Computed values

Nb4VCrC2N4 [Cm, #8] by optB86b-vdW => volume of the unit cell 248.4 Å³, number of atoms in the cell 24
MgHg3S4 [P3m1, #156] by DFT (r2SCAN) => volume of the unit cell 201.6 Å³, number of formula units Z 1
Sr2Ni2InSn5 [Amm2, #38] by hybrid DFT (HSE06) => volume of the unit cell 488.1 Å³, number of formula units Z 2
Eu4ZrZn15 [R-3m, #166] by PBE+U => volume of the unit cell (hexagonal axes) 1274 Å³, number of formula units Z 3
Ta3MoC4 [Pm-3m, #221] by DFT (r2SCAN) => volume of the unit cell 87.77 Å³, number of formula units Z 1
Ca4LaY3Se8 [R-3m, #166] by r²SCAN+rVV10 => volume of the unit cell (hexagonal axes, 48 atoms) 1203 Å³
Ba2TiO4 [Cmcm] by DFT (r2SCAN) => volume of the unit cell (28 atoms) 530.0 Å³, volume per atom 18.93 Å³
rock-salt SrSe by OFR2 => volume of the unit cell 239.0 Å³, number of atoms in the cell 8
Co3PtSi4 [R3] by GFN1-xTB (tight binding) => volume of the unit cell (hexagonal axes) 301.7 Å³, number of formula units Z 3
InY2Pd3 [P4/mmm] by hybrid DFT (HSE06) => volume of the unit cell (Z = 1) 121.8 Å³, volume per atom 20.30 Å³
LaY5Al2O12 [Cm] by DFT (r2SCAN) => volume of the unit cell (40 atoms) 537.7 Å³
Zn2VO4 [Fd-3m, #227] by PET-OMat-S (machine-learned potential) => volume of the unit cell (56 atoms) 620.4 Å³
AgCd [Fd-3m] by DFT-LDA => volume of the unit cell (16 atoms) 278.3 Å³
Ta2WMo3 [P4/mmm, #123] by DFT (r2SCAN) => volume of the unit cell 98.16 Å³, number of formula units Z 1
SbTe [P-3m1, #164] by r²SCAN+rVV10 => volume of the unit cell (Z = 6) 388.8 Å³, volume per atom 32.40 Å³
Cr2O3 [R-3c] by LAK => volume of the unit cell (hexagonal axes) 298.5 Å³, number of atoms in the cell 30
Na6TaNbSe8 [P-4, #81] by hybrid DFT (HSE06) => volume of the unit cell 423.2 Å³, number of formula units Z 1
Y2AuAlO5 [P-6m2, #187] by DFT (r2SCAN) => volume of the unit cell 124.3 Å³, number of formula units Z 1
Sc4Nb4SnGe3 [I4mm, #107] by DFT (r2SCAN) => volume of the unit cell 471.8 Å³, number of formula units Z 2
WS2 [P63/mmc] by rev-vdW-DF2 => volume of the unit cell 108.6 Å³, number of formula units Z 2
Ni3Rh2Pt4Ag2 [R-3m] by DFT (r2SCAN) => volume of the unit cell (hexagonal axes) 471.2 Å³, number of atoms in the cell 33
PdCu4Sn [F-43m, #216] by SCAN => volume of the unit cell (Z = 4) 322.3 Å³
ScGaO3 [P63cm, #185] by DFT (r2SCAN) => volume of the unit cell (30 atoms) 326.1 Å³
Ag3Au3Ge10P12 [C2, #5] by r²SCAN+rVV10 => volume of the unit cell (56 atoms) 1088 Å³